Simulation summary

| compound | symmetry | case | theory | calculated bandgap energy [eV] |
|---|---|---|---|---|
| monoclinic PaLi$_4$S$_4$ | C2/m | - | HSE | 2.46 |
| hexagonal La$_9$Sb$_{16}$Br$_3$ | P6$_3$/m | - | HSE | 0.40 |
| orthorhombic Mo$_4$NbBiO$_{16}$ | Pma2 | - | r²SCAN | 0.49 |
| trigonal LuBaO$_6$Cl | P312 | - | WC | 0.92 |
| rhombohedral Al$_2$Sc$_5$N$_7$ | R$\bar{3}$m | +0.5% biaxial strain in the (0001) plane | GGA-PBEsol | 0.19 |
| tetragonal Ca$_2$SF$_2$ | I4/mmm | - | HSE | 4.37 |
| Ta8Hg | I4/mmm | +1.6% uniaxial strain along [110] | GGA-PBEsol | 0.00 |
| Ca4GeSiO8 | P21/m | - | HSE | 5.55 |